formula & symmetry & theory & result \\
\hline
Sr12Au5In & Immm & r²SCAN & nearest-neighbour Au–Au distance 2.96 Å; closest Sr–Au contact distance 3.15 Å; closest Sr–In contact distance 3.66 Å \\
monoclinic PtNiTi2Ge2 & Pm, #6 & r²SCAN & closest Ni–Ge contact distance 2.41 Å; closest Ti–Ni contact distance 2.41 Å; closest Ti–Pt contact distance 2.53 Å \\
Ba2YNpS6 & P21/c & r2SCAN+rVV10 & closest Np–S contact distance 2.59 Å; closest Y–S contact distance 2.69 Å; closest Ba–S contact distance 3.15 Å \\
tetragonal SnIn3Mg4Ba2 & P-4m2, #115 & r²SCAN & closest Mg–In contact distance 2.87 Å; closest Mg–Sn contact distance 2.96 Å; closest Ba–Mg contact distance 3.75 Å \\
W2Si & I4/mcm & r²SCAN & nearest-neighbour Si–Si distance 2.45 Å; closest W–Si contact distance 2.55 Å \\
monoclinic C5H11CuNO7S & P21, #4 & r2SCAN+rVV10 & closest H–O contact distance 0.98 Å; closest N–H contact distance 1.03 Å; closest H–C contact distance 1.09 Å; closest C–O contact distance 1.24 Å; closest C–S contact distance 1.81 Å; closest Cu–O contact distance 1.95 Å \\
monoclinic AgBSe2 & C2/m, #12 & r2SCAN+rVV10 & closest B–Se contact distance 1.92 Å; closest Ag–Se contact distance 2.56 Å \\
monoclinic Ir2FeSr6O12 & C2/m, #12 & r2SCAN+U & closest Ir–O contact distance 1.94 Å; closest Fe–O contact distance 1.98 Å; closest Sr–O contact distance 2.43 Å \\